First-principles data

crystal	symmetry	system	functional	remark	lowest direct r2SCAN+G0W0 bandgap [eV]	energy difference between the lowest direct and fundamental quasiparticle gaps (G₀W₀, r²SCAN starting point) [eV]
Sr2MgCdAs2Se	R3m, No. 160	start: r²SCAN	G0W0@r2SCAN	-	1.92	0.00
Er2TeS2	Immm, No. 71	start: r²SCAN	G0W0@r2SCAN	4f levels left out	3.46	0.37
Rb4SnO4	P-1, No. 2	start: r²SCAN	G0W0@r2SCAN	-	4.82	0.09
orthorhombic lanthanum indium oxide	-	start: r²SCAN	G0W0@r2SCAN	-	4.70	0.00